First-principles data

Compound	Space group	Case	Functional	Remark	Result
F-43m CdSe(110) on I4/mmm CsAuCl3(100), fit 2	-	-	r2SCAN+rVV10	-	work of separation 0.230 J/m²; shortest distance across 2.68 Å; interface dipole 0.183 eV
Ga₂Mo₂C	P6₃/mmc, #194	-	DFT (r2SCAN)	-	rms displacement along one axis at 298 K (Mo) 0.054 Å; rms displacement along one axis at 298 K (Ga) 0.093 Å; rms displacement along one axis at 298 K (C) 0.065 Å
InSr₂Ba	P4mm, #99	-	DFT (r2SCAN)	-	resistivity times mean free path along worst axis 780 ×10⁻¹⁶ Ω m²
VTaMg₂O₆	R3, #146	-	r2SCAN+U	-	volume 10.6 Å³ per atom
SnMgPb₂Cl₈	P2/m, #10	-	r2SCAN+rVV10	-	electron density of states mass 1.6 m_e; effective density of conduction states at 300 K 5.1e+19 per cm³; distance to the next conduction band 0.19 eV; hole mass 1.3 m_e; hole density of states mass 2.1 m_e; effective density of valence states at 300 K 7.9e+19 per cm³
Ru₂Fe₂Sr₈O₁₃	C2/m, #12	at 600 K	r2SCAN+U	-	frequency below which heat is carried in 100 nm grains (50%) 66 cm-1; frequency below which heat is carried in 100 nm grains (90%) 246 cm-1
beta-Gd₂B₄O₉	-	-	r2SCAN shifted to the HSE06 gap	-	refractive index at long wavelengths 1.77; electronic permittivity 3.13; refractive index at 589 nm 1.78; birefringence at long wavelengths 0.030; birefringence at 589 nm 0.030; Abbe number 89
C10H10LiNO3	C2	holes	r2SCAN + spin-orbit coupling	The holes are so heavy that they may hop rather than move in bands, which the calculation assumes	Seebeck coefficient at 900 K (doping 1e+18 per cm³) 750 μV/K; Seebeck coefficient at 900 K (doping 1e+19 per cm³) 552 μV/K; Seebeck coefficient at 900 K (doping 1e+20 per cm³) 353 μV/K; Seebeck coefficient at 900 K (doping 1e+21 per cm³) 152 μV/K